Crystal; Symmetry; System; Functional; Remark; Result; experiment
tetragonal ordered Rb2Te0.5S0.5; P4/mmm, No. 123; -; r²SCAN+rVV10; -; "nearest-neighbour Rb–S distance 3.41 Å; nearest-neighbour Rb–Te distance 3.60 Å"; -
CoZn6; Cmmm; -; DFT (r2SCAN); -; density of states at the Fermi energy 0.29 per eV per atom; -
Be; P63/mmc; -; revPBE; -; "orientation-averaged shear modulus G 153 GPa; E_iso 322 GPa; isotropic Poisson's ratio 0.0498; elastic constant C11 305 GPa; elastic constant C12 27.0 GPa; elastic constant C13 10.8 GPa"; shear modulus = 143 GPa (hcp), Young's modulus = 310 GPa (hcp), Poisson's ratio = 0.08 (I-70-A optical grade), C11 = 292 GPa (hcp, 298 K), C12 = 27.6 GPa (hexagonal, single crystal, 75 K), C13 = 14 GPa (hcp, single crystal, 298 K)
tetragonal titanium nickel gallium antimonide Ti2Ni2GaSb; I-42d, No. 122; V(Ti); r²SCAN with HSE06 band edges; further charges may be stable; "E(0/-) - E_VBM 0.39 eV; E_CBM - E(0/-) 0.32 eV; E(-/2-) - E_VBM 0.54 eV; E_CBM - E(-/2-) 0.17 eV; E(2-/3-) - E_VBM 0.61 eV; E_CBM - E(2-/3-) 0.10 eV"; -
monoclinic La3ONS2; C2/m, No. 12; mobile holes (h⁺); HSE06 + SOC; -; "Seebeck coefficient S at T = 300 K and doping concentration 1e+18 cm⁻³ 721 uV/K; Seebeck coefficient S at T = 300 K and doping concentration 1e+19 cm⁻³ 523 uV/K; Seebeck coefficient S at T = 300 K and doping concentration 1e+20 cm⁻³ 326 uV/K; Seebeck coefficient S at T = 300 K and doping concentration 1e+21 cm⁻³ 140 uV/K"; -
tetragonal Ca3EuSb2O; I4mm, No. 107; -; r²SCAN+rVV10; -; volume 25.9 Å³ per atom; -
orthorhombic Fe8Ge2B3; Pmmn, No. 59; -; DFT (r2SCAN); -; "n(B 2p) per atom summed over filled states 2.8; centroid of the occupied B 2p PDOS (E_F = 0) -5.31 eV"; -
Sn3Te3Se; P21/m; -; r²SCAN+rVV10; -; "mean Bader charge on tin atoms 0.80 e; mean Bader charge on tellurium atoms -0.52 e; mean Bader charge on selenium atoms -0.85 e"; -
orthorhombic Mn-Fe-Ga compound Mn2FeGa3; Cmce, No. 64; -; DFT (r2SCAN); -; "rigidity modulus 70 GPa; Young's modulus 173 GPa"; -
monoclinic rubidium lanthanum tungstate; C2/m, No. 12; La(Rb), optimal growth conditions for forming the defect; r²SCAN with HSE06 band edges; further charges may be stable; defect formation energy E^f for a mid-gap Fermi level -1.13 eV; -
hafnium titanium iridium oxide Hf2TiIrO8; -; slab cut parallel to the (010) plane, ~10 Å slab cut parallel to {110} of the tetragonal parent structure, with S occupying the outermost O sites; DFT (PBEsol); -; net magnetization 0.08 μB/atom; -
Ca3WO6; P21/c; holes; r²SCAN + SOC; The holes are so heavy that they may hop rather than move in bands, which the calculation assumes; "Seebeck coefficient S at T = 600 K and doping concentration 1e+18 cm⁻³ 831 uV/K; Seebeck coefficient S at T = 600 K and doping concentration 1e+19 cm⁻³ 632 uV/K; Seebeck coefficient S at T = 600 K and doping concentration 1e+20 cm⁻³ 434 uV/K; Seebeck coefficient S at T = 600 K and doping concentration 1e+21 cm⁻³ 235 uV/K"; -
tetragonal cesium gadolinium telluride CsGdTe4; P4/nbm, No. 125; -; r²SCAN+rVV10; -; Gd spin moment magnitude (with SOC) 7.04 μB; -
trigonal zinc manganese oxide Zn2MnO3; P-3m1, No. 164; -; DFT (PBEsol); -; formation energy -1.31 eV/atom; -
tetragonal ordered Ba0.625Ca0.375; P4/mmm, No. 123; -; DFT (r2SCAN); -; formation energy 0.01 eV/atom; -
cubic potassium beryllium manganese fluoride K2Be3Mn2F12; P2_13, No. 198; -; r²SCAN+U; -; "distance to the convex hull 5 meV/atom; mass per unit volume 2.84 g/cm^3"; -
rhombohedral titanium monofluoride; R-3m, No. 166; two-dimensional crystal, 4-layer-thick film; rVV10; -; electronic DOS in a window of about ±0.2 eV centered on the Fermi energy 0.366 states/eV per atom; -
orthorhombic Ag-Ga-Sn compound AgGaSn; Imm2, No. 44; -; DFT (r2SCAN); -; "wavelength of the dip in R(λ) 420 nm; reflectance at the dip 65 %"; -
hexagonal potassium lutetium oxide KLuO2; P6_3/mmc, No. 194; -; DFT (PBEsol); -; formation energy -2.82 eV/atom; -
monoclinic barium vanadium oxide Ba2VO4; P2_1/c, No. 14; -; r²SCAN+U; -; θ_CW 1.2 K; -
monoclinic barium gallium arsenide BaGaAs; C2/m, No. 12; -; r²SCAN+rVV10; -; "Ga quadrupolar coupling magnitude 18.8 MHz; position of the highest-frequency peak in the gallium NQR spectrum 10.2 MHz; electric field gradient V_zz at As 9.56 ×10²¹ V/m²; quadrupole asymmetry parameter for arsenic 0.76; As quadrupolar coupling magnitude 71.9 MHz; position of the highest-frequency peak in the arsenic NQR spectrum 39.3 MHz"; -
tetragonal cobalt manganese nitride Co3MnN4; I-42m, No. 121; -; DFT (r2SCAN); -; "3d-projected local density of states at the Fermi level per eV per cobalt atom 0.44; 3d-projected local density of states at the Fermi level per eV per manganese atom 0.29; 2p-projected local density of states at the Fermi level per eV per nitrogen atom 0.18"; -
cubic cesium vanadium chloride CsVCl6; F-43m, No. 216; -; HISS; -; volume 34.5 Å³ per atom; -
rhombohedral KZn2(BO3)Br2; R32, No. 155; electron carriers; r²SCAN + SOC; -; "max. power factor/τ (T = 300 K) 2.8 ×10¹⁰ W/(m K² s); max. power factor/τ (T = 600 K) 7.6 ×10¹⁰ W/(m K² s); max. power factor/τ (T = 900 K) 13 ×10¹⁰ W/(m K² s)"; -